We ran r2SCAN+rVV10 on cesium cadmium gold sulfide (CsCdAuS2) (space group Cmme, No. 67) and found that its r.m.s. amplitude of vibration of gold parallel to the a axis at 298 K is 0.160 Å, its root-mean-square displacement of gold atoms along b at 298 K is 0.137 Å, its r.m.s. amplitude of thermal vibration of Au along the c-axis at T = 298 K is 0.135 Å, its r.m.s. amplitude of vibration of sulfur parallel to the a axis at 298 K is 0.150 Å, its root-mean-square displacement of sulfur atoms along b at 298 K is 0.140 Å and its r.m.s. amplitude of thermal vibration of S along the c-axis at T = 298 K is 0.138 Å. When magnesium tin telluride (MgSn4Te5) (space group R-3m, No. 166) is calculated with r2SCAN+rVV10, the vibrational contribution to the free energy at 50 K is 15 meV per atom, the vibrational contribution to the free energy at 100 K is 6 meV per atom, the vibrational contribution to the free energy at 200 K is -26 meV per atom, the vibrational contribution to the free energy at 298 K is -71 meV per atom, the vibrational contribution to the free energy at 600 K is -252 meV per atom and the vibrational contribution to the free energy at 1000 K is -553 meV per atom.